Simulation summary

Within MACE-MPA-0 (machine-learned potential), Rh5Ag3 (Pmm2, No. 25) is found to have a formation energy from the elements of 0.3 eV per atom. Within r²SCAN, CsCdTlF4 (I4mm, No. 107) is found to have a minimum optical phonon frequency ω_min at the Γ point (imaginary modes negative) of -56.16 cm^-1, an average electronic part of the relative permittivity of 2.724, a directionally averaged long-wavelength refractive index of 1.650 and a ne − no of 0.002.